compound, symmetry, case, method, remark, result
BaAl2O7B2, #155, -, r2SCAN, signs depend on the cell's orientation, purely electronic Pockels coefficient r11 0.73 pm/V; purely electronic Pockels coefficient r41 0.00 pm/V
GaInB2N4, #121, under 1.5 GPa pressure, HSE06, -, computed energy gap 3.33 eV